## TaNi6Te2 (I4mm)
DFT (r2SCAN) results
mass density: 9.83 g/cc
energy relative to competing phases: 29 meV/atom
E_coh per atom: 4.70 eV per atom
total density of states (TDOS) at EF: 0.51 per eV per atom

## triclinic WHfTiO₆ (No. 1)
DFT-PBEsol results
mass density: 4.426 g/cc
average nearest-neighbor distance: 1.840 angstrom
a: 5.291 angstrom
b-axis length: 5.662 angstrom
c: 6.899 angstrom
average distance between Ti and its 4 nearest neighbours: 1.816 angstrom

## orthorhombic LaMnNi₂ (No. 63)
DFT (r2SCAN) results
mass density: 7.15 g/cc
energy relative to competing phases: 63 meV/atom
E_coh per atom: 4.33 eV per atom
total density of states (TDOS) at EF: 0.65 per eV per atom

## tetragonal Ba₂₄Ge₇TaO₄₀ (No. 119)
DFT (r2SCAN) results
mass density: 6.11 g/cc
energy relative to competing phases: 37 meV/atom
E_coh per atom: 5.49 eV per atom
total density of states (TDOS) at EF: 0.04 per eV per atom